First-principles data

| compound | space group | method | result |
|---|---|---|---|
| Sc4As3Te | P6_3/mmc, #194 | r²SCAN | unit-cell volume (16 atoms) 346.4 Å³ |
| potassium lanthanum hafnium oxide (KLaHf2O6) | P4/mmm, #123 | PBE | unit cell volume (Z = 1) 141.5 Å³ |
| indium gallium nitride (InGaN2) | Pmc2_1, #26 | HSE06 | unit-cell volume (16 atoms) 212.6 Å³ |
| tin germanide (SnGe3) | P-4m2, #115 | LDA | volume of the unit cell 99.80 Å³; number of atoms in the cell 4 |